- holmium yttrium oxide HoYO3 in R32, no. 155: optB86b-vdW (remark: 4f moments left out) net magnetic moment 0.00 μB per formula unit
- CoZnIn2 in P42/mnm: r2SCAN net magnetic moment 0.00 μB per formula unit
- zinc iron oxide ZnFe3O4 in P42/mmc, no. 131: r2SCAN+U net magnetic moment 0.00 μB per formula unit
- FeMnNi3 in Imm2: r2SCAN (remark: doubtful: it relaxed to a cell whose proportions differ from the given one's by over 8%; another spin order may be lower) net magnetic moment 8.74 μB per formula unit
- titanium tetrafluoride (TiF4) in I4/mmm, no. 139: optB86b-vdW net magnetic moment 0.00 μB per formula unit
- WFe4CoAl4 in P4/mmm: r2SCAN net magnetic moment 0.00 μB per formula unit
- BaV2O2F8 in P-1: HSE06 net magnetic moment 0.00 μB per formula unit
- potassium calcium bismuth iodide KCaBiI6 in C2, no. 5: r2SCAN net magnetic moment 0.00 μB per formula unit
- intermetallic FeIr6Au in P4/mmm, no. 123: SCAN (remark: another spin order may be lower) net magnetic moment 3.68 μB per formula unit
- PrIrGe in Pnma: GAM (remark: other calculations of this phase find no net moment) net magnetic moment 2.37 μB per formula unit
- zinc-blende BP in F-43m: r2SCAN net magnetic moment 0.00 μB per formula unit
- calcium cobalt nickel oxide Ca2CoNiO2 in I-42m, no. 121: BLYP (remark: another spin order may be lower) net magnetic moment 1.02 μB per formula unit
- Sr2MnO3F in P4/nmm: r2SCAN+U net magnetic moment 0.00 μB per formula unit
- intermetallic FeNiSn in F-43m, no. 216: WC net magnetic moment 3.34 μB per formula unit
- thorium zirconium hydride Th2Zr4H13 in Imm2, no. 44: r2SCAN net magnetic moment 0.00 μB per formula unit
- thorium tin sulfide ThSnS in I4/mmm, no. 139: r2SCAN net magnetic moment 0.00 μB per formula unit
- yttrium hafnium nitride YHf3N2 in P63/mmc, no. 194: LDA net magnetic moment 0.00 μB per formula unit
- intermetallic Co4RhGa8 in P4/mmm, no. 123: r2SCAN net magnetic moment 0.00 μB per formula unit
- titanium manganese germanide Ti2Mn3Ge in P63/mmc, no. 194: r2SCAN (remark: the magnetic order is undecided) net magnetic moment 1.05 μB per formula unit
- strontium orthostannate (Sr2SnO4) in P42/ncm, no. 138: r2SCAN net magnetic moment 0.00 μB per formula unit
- monoclinic lithium sulfate: HSE06 net magnetic moment 0.00 μB per formula unit
- MgHfSe3 in Fddd: r2SCAN+rVV10 net magnetic moment 0.00 μB per formula unit
- manganese zirconium oxide MnZrO3 in R-3, no. 148: mBJ net magnetic moment 0.00 μB per formula unit
- diopside (calcium magnesium metasilicate) in C2/c, no. 15: r2SCAN net magnetic moment 0.00 μB per formula unit
- intermetallic KNi2Ga4 in P4/mmm, no. 123: r2SCAN (remark: the magnetic order is undecided) net magnetic moment 0.86 μB per formula unit
- MgMn5As4 in P-3m1: r2SCAN net magnetic moment 0.00 μB per formula unit
- barium calcium arsenide BaCaAs in I4/mmm, no. 139: r2SCAN+rVV10 net magnetic moment 0.00 μB per formula unit
- intermetallic MoNi4 in R-3m, no. 166: WC (remark: another spin order may be lower) net magnetic moment 1.74 μB per formula unit
- palladium aluminum telluride PdAl2Te4 in I4/m, no. 87: HSE06+D3 net magnetic moment 0.00 μB per formula unit
- Cs3Fe2O5 in C2: r2SCAN+U net magnetic moment 0.00 μB per formula unit
- mercury tin fluoride Hg3SnF6 in P21/c, no. 14: r2SCAN net magnetic moment 0.00 μB per formula unit
- strontium palladium iron arsenide SrPdFeAs2 in F222, no. 22: MS-B86bl net magnetic moment 0.00 μB per formula unit